formula; space group; theory; n-type doping limit (E_CBM − EF) [eV]
sodium silicide (NaSi); C2/c, no. 15; r²SCAN with HSE06 band edges; -0.21